{"compound": "AlCoSi", "space_group": "P2_1/m, monoclinic", "method": "HSE03", "Debye temperature from elastic wave velocities [K]": 597.3}